First-principles data

VCr3Mn4 (Pmmm); DFT (r2SCAN); reflectance (450 nm) 43 %; reflectance (550 nm) 43 %; reflectance (633 nm) 44 %; reflectance (650 nm) 44 %
orthorhombic Ba2Sn (Pnma), (101) surface, top layer BaSn, then Ba, from the bulk band edges; hybrid DFT (HSE06); surface ionization energy 2.66 eV
aluminum nitride, complex of a Hf atom occupying an Al lattice site and a Si atom occupying an Al lattice site; hybrid DFT (HSE06); binding energy (positive if they attract) (Hf_Al(+1) + Si_Al(+1) → Hf_Al–Si_Al(+2)) -0.49 eV; binding energy (positive if they attract) (Hf_Al(0) + Si_Al(+1) → Hf_Al–Si_Al(+1)) 0.12 eV; binding energy (positive if they attract) (Hf_Al(-1) + Si_Al(+1) → Hf_Al–Si_Al(0)) 0.92 eV; binding energy (positive if they attract) (Hf_Al(-1) + Si_Al(+1) + e⁻ → Hf_Al–Si_Al(-1)) 1.59 eV
orthorhombic Rh2SbTe6 (Pnnm); r²SCAN+rVV10; density 7.73 g/cm³; energy above competing phases 55 meV/atom; cohesive energy 3.59 eV/atom; states at Fermi level 0.39 per eV per atom
CsMn3O6 (C2/m); r²SCAN + spin-orbit coupling; magnetic anisotropy constant 0.18 MJ/m³; magnetic anisotropy energy 0.058 meV per magnetic atom
trigonal Cu2InGaO4 (P-3m1), at 300 K; DFT (r2SCAN); lattice thermal conductivity 14 W/(m K); isotopically pure lattice thermal conductivity 14 W/(m K); lattice thermal conductivity in 100 nm grains 7.7 W/(m K); lattice thermal diffusivity 5.2 mm²/s; isochoric heat capacity 2.68 MJ/(m³ K); heat capacity weighted anharmonic linewidth percent of frequency 2.1
rhombohedral silver nitrate (R3c), p-type conduction; r²SCAN + spin-orbit coupling; Seebeck coefficient at 600 K (doping 1e+18 per cm³) 850 μV/K; Seebeck coefficient at 600 K (doping 1e+19 per cm³) 651 μV/K; Seebeck coefficient at 600 K (doping 1e+20 per cm³) 453 μV/K; Seebeck coefficient at 600 K (doping 1e+21 per cm³) 255 μV/K
monoclinic KTl2InF4 (Pm); DFT-PBEsol (remark: doubtful: the cell and its end members may not have kept one structure); energy of mixing from KTl3F4 and KIn3F4 in the Pm structure -4.148 meV/atom
tetragonal KY2Ti2O5S2 (P4/mmm); DFT (r2SCAN); site moments (Ti) 0.35 μB
thortveitite (scandium disilicate), Al atom occupying a Si lattice site; r²SCAN with HSE06 band edges; zero phonon line (electron capture at charge 0) 5.11 eV; relaxation energy (electron capture at charge 0) 1.06 eV; mean phonon energy (electron capture at charge 0) 74 meV; lower bound on the Huang Rhys factor (electron capture at charge 0) 14.3; classical barrier to nonradiative capture (electron capture at charge 0) 3.90 eV; emission peak if radiative (electron capture at charge 0) 4.06 eV
Cs2ZnCl3F2 (Amm2); DFT-PBEsol; calculated band gap 0.00 eV
Cu6ScO8 (Fm-3m); DFT (r2SCAN); reflectance (450 nm) 21 %; reflectance (550 nm) 20 %; reflectance (633 nm) 18 %; reflectance (650 nm) 18 %